CuZrO3 (copper zirconate) [Pnma] was studied in HSE06, where its mean altermagnetic splitting in HSE06 equals 0.025 eV.